Calculated properties

Crystal & Space group & Method & Result \\
\hline
orthorhombic ZrAg3KSe2S2 & #35 & HSE06 & unit cell volume (Z = 2) 520.4 Å³ \\
tetragonal CuZrF6 (copper(II) hexafluorozirconate) & #87 & r2SCAN+rVV10 & cell volume V (Z = 2) 247.0 Å³; volume per atom 15.44 Å³ \\
Sr2ZrRuO6 & Fm-3m & MACE-MPA-0 (machine-learned potential) & cell volume V 544.1 Å³; number of atoms in the cell 40 \\
cubic GaFe7 & #225 & r2SCAN & unit cell volume (32 atoms) 389.6 Å³ \\
tetragonal AlMoTaTi3 & #139 & HSE06 & unit cell volume (24 atoms) 395.4 Å³ \\
tetragonal BeCN2 & #119 & HSE06 & unit cell volume (8 atoms) 75.69 Å³ \\
Cu4Ag2GaSn & Amm2 & MACE-MPA-0 (machine-learned potential) & unit cell volume (Z = 2) 243.5 Å³ \\
tetragonal SrCsAs & #129 & optB88-vdW & cell volume V (Z = 2) 244.1 Å³ \\
monoclinic AuCl3 (auric chloride) & #14 & vdW-DF-cx & volume of the unit cell (16 atoms) 427.0 Å³ \\
hexagonal VGe2 (vanadium digermanide) & #180 & PET-MAD-S 1.6 (machine-learned potential) & cell volume V 128.6 Å³; number of atoms in the cell 9 \\
tetragonal Ir4Sc2Mg2B & #139 & SevenNet-0 (machine-learned potential) & volume of the conventional unit cell (Z = 2) 272.3 Å³; volume per atom 15.13 Å³ \\
raspite (lead(II) tungstate) & - & r2SCAN & volume of the unit cell (24 atoms) 363.8 Å³ \\
rhombohedral GaV2C & #160 & PBEsol & unit cell volume (hexagonal axes) 138.7 Å³; number of atoms in the cell 12 \\
Ca2Cu2ZnO2S2 & I4/mmm & LDA+U & cell volume (Z = 2) 237.5 Å³; volume per atom 13.20 Å³ \\
tetragonal Ga5AlCo4Rh2 & #139 & r2SCAN & unit cell volume 294.0 Å³; number of formula units Z 2; volume per atom 12.25 Å³ \\
PbSnZnS3 & I4mm & r2SCAN+SOC & unit cell volume 285.9 Å³; number of atoms in the cell 12; volume per atom 23.82 Å³ \\